formula & space group & functional & result \\
\hline
trigonal NaCu2LaP2 & P-3m1, No. 164 & PET-OMAD-S (machine-learned potential) & modulus of rigidity (Hill average) 38.65 GPa; VRH Young's modulus 92.58 GPa; elastic tensor component C11 168.2 GPa; elastic tensor component C12 31.91 GPa; elastic tensor component C13 28.86 GPa; elastic tensor component C33 42.20 GPa \\
rhombohedral Al5P3AsSb & R3m, No. 160 & PET-OMat-S (machine-learned potential) & modulus of rigidity (Hill average) 37.63 GPa; VRH Young's modulus 95.51 GPa; elastic tensor component C11 121.1 GPa; elastic tensor component C12 42.65 GPa; elastic tensor component C13 37.78 GPa; elastic tensor component C33 143.1 GPa \\
tetragonal MgPb4SSe4 & I4/m, No. 87 & PET-OMAD-S (machine-learned potential) & modulus of rigidity (Hill average) 24.37 GPa; VRH Young's modulus 62.82 GPa; elastic tensor component C11 108.5 GPa; elastic tensor component C12 31.07 GPa; elastic tensor component C13 11.23 GPa; elastic tensor component C33 122.5 GPa \\
tetragonal Tl2SnTe & I-42d, No. 122 & PBEsol & modulus of rigidity (Hill average) 10.64 GPa; VRH Young's modulus 28.48 GPa; elastic tensor component C11 37.02 GPa; elastic tensor component C12 25.40 GPa; elastic tensor component C13 24.93 GPa; elastic tensor component C33 39.70 GPa \\
tetragonal HfTiCu & P4/mmm, No. 123 & PBEsol & modulus of rigidity (Hill average) 57.91 GPa; VRH Young's modulus 151.6 GPa; elastic tensor component C11 210.5 GPa; elastic tensor component C12 79.05 GPa; elastic tensor component C13 110.6 GPa; elastic tensor component C33 170.7 GPa \\
TlRbK2Cl4 & P2/m & PET-MAD-S 1.6 (machine-learned potential) & modulus of rigidity (Hill average) 9.56 GPa; VRH Young's modulus 24.49 GPa; Poisson's ratio νH in the Hill approximation 0.281; longitudinal sound speed in the polycrystalline material 3.120 km/s; speed of sound (shear waves, polycrystal) 1.722 km/s; Debye temperature from elastic constants 178.4 K \\
rhombohedral CGe2Si2 & R3m, No. 160 & PET-OMAD-S (machine-learned potential) & modulus of rigidity (Hill average) 50.88 GPa; VRH Young's modulus 130.3 GPa; elastic tensor component C11 156.8 GPa; elastic tensor component C12 51.83 GPa; elastic tensor component C13 65.55 GPa; elastic tensor component C33 230.9 GPa \\
Zr3AlP & Cmcm & PET-MAD-S 1.6 (machine-learned potential) & modulus of rigidity (Hill average) 48.92 GPa; VRH Young's modulus 128.5 GPa; Poisson's ratio νH in the Hill approximation 0.313; longitudinal sound speed in the polycrystalline material 5.802 km/s; speed of sound (shear waves, polycrystal) 3.027 km/s; Debye temperature from elastic constants 367.7 K \\
Hf3Mn2Ag & P4/mmm & SevenNet-l3i5 (machine-learned potential) & modulus of rigidity (Hill average) 15.11 GPa; VRH Young's modulus 43.84 GPa; elastic tensor component C11 224.7 GPa; elastic tensor component C12 125.9 GPa; elastic tensor component C13 118.3 GPa; elastic tensor component C33 181.1 GPa \\
rhombohedral La4Zn2Ga & R-3m, No. 166 & PET-MAD-S 1.6 (machine-learned potential) & modulus of rigidity (Hill average) 7.95 GPa; VRH Young's modulus 22.08 GPa; elastic tensor component C11 46.30 GPa; elastic tensor component C12 34.71 GPa; elastic tensor component C13 21.05 GPa; elastic tensor component C33 52.53 GPa \\
tetragonal IrMn2Al3 & P4/mmm, No. 123 & SevenNet-0 (machine-learned potential) & modulus of rigidity (Hill average) 29.26 GPa; VRH Young's modulus 79.61 GPa; elastic tensor component C11 98.62 GPa; elastic tensor component C12 89.96 GPa; elastic tensor component C13 92.45 GPa; elastic tensor component C33 114.7 GPa \\